First-principles data

Q: What does r²SCAN give for TaCoGe (No. 216)?
A: The conduction-band Fröhlich electron–phonon coupling constant is 0.403, the electron polaron binding energy is 17 meV, the electron polaron effective mass is 1.6 mₑ, the αh is 0.365, the hole polaron binding energy is 16 meV and the polaron effective mass mp* (holes) is 1.3 mₑ.

Q: What does r²SCAN give for LaY2Mg3Ir2Pd (Amm2)?
A: The real part of the relative permittivity at 633 nm is -3.7 and the imaginary part of the relative permittivity at 633 nm is 19.

Task: estimate the r2SCAN+rVV10 shifted to the HSE06 gap result for CsTl2VSe4 (No. 121).
Answer: ordinary refractive index at 589 nm 3.32 and n (E ∥ c, λ = 589 nm) 2.68

Q: What does MS-PBEl give for TaWSi2C4 (No. 156)?
A: The ΔHf is 0.16 eV per atom.

Q: What does r2SCAN with HSE06 band edges give for aluminum at the tin position in barium hexafluorostannate (No. 148) (remark: further charges may be stable)?
A: The spectral width of the emission at T = 300 K (e⁻ capture, initial q = 0) is 1.02 eV.

Q: What does r2SCAN+rVV10 give for GeSbTe glass (atomic ratio Ge:Sb:Te = 32:34:34) (remark: a learned potential made the glass; its conductivities tend to be high)?
A: The Cahill-Watson-Pohl minimum thermal conductivity at T = 300 K is 0.30 W/m-K, the κ_min (Cahill-Pohl, high-T limit) is 0.31 W/m-K, the longitudinal sound velocity is 2.62 km/s and the transverse sound velocity vt is 1.46 km/s.

Q: What does r2SCAN+rVV10 with HSE06 band edges give for Ima2 Ba2In2O5(100) on F-43m AlAs(110)?
A: The valence band offset Ev(Ba2In2O5) − Ev(AlAs) is -0.953 eV and the conduction band offset Ec(Ba2In2O5) − Ec(AlAs) is -0.753 eV.

Q: What does r2SCAN with HSE06 band edges give for Cu on Be's site in Cu2BeSiSe4 (I-42m)?
A: The number of singly occupied orbitals in the 0 charge state is 1 and the number of singly occupied orbitals in the -1 charge state is 0.00.

Q: What does r²SCAN give for ordered CrTa0.5Nb0.5C2 (No. 74) (Imma order with 46% unlike pairs)?
A: The net magnetic moment μ is 0.56 Bohr magnetons per atom.

Q: What does a learned potential give for GaSbTeSe glass (atomic ratio Ga:Sb:Te:Se = 10:14:59.3:16.7)?
A: The mass per unit volume is 5.608 g/cc, the number density (ρN) is 29.921 atoms/nm³ and the MCN is 2.804.

Task: estimate the r²SCAN result for CdZn4Si2O8(O2) (No. 20).
Answer: calculated Eg 1.79 eV

Q: What does r2SCAN+U give for ZnNi2SbO6 (No. 146)?
A: The shear modulus is 67.6 GPa, the Young's modulus is 180 GPa, the Poisson's ratio is 0.33, the theoretical density is 6.40 g/cc, the incompressibility K is 179 GPa and the AU is 0.42.

Q: What does r2SCAN+rVV10 give for Si22.6Ca11.3Al3.8O62.3 glass (remark: a learned potential made the glass; this method failed its lab check; its conductivities tend to be low)?
A: The Allen–Feldman thermal conductivity κAF at T = 600 K is 0.974 W/m-K.

Task: estimate the r2SCAN-L result for 1T-tantalum ditelluride (No. 164).
Answer: electronic DOS in a window of about ±0.2 eV centered on the Fermi energy 0.617 states/eV per atom and ⟨vF⟩ 4.807 10⁵ m/s

Task: estimate the PBEsol result for Cr5Ru3 (Cmmm) (on the lattice of Cr5Fe3).
Answer: K0 465 GPa

Q: What does r²SCAN give for Sr2PdZn3Ge4 (No. 115)?
A: The shear modulus is 31.2 GPa, the Young's modulus is 81.3 GPa, the Poisson's ratio is 0.31, the theoretical density is 6.34 g/cc, the incompressibility K is 69.5 GPa and the AU is 0.12.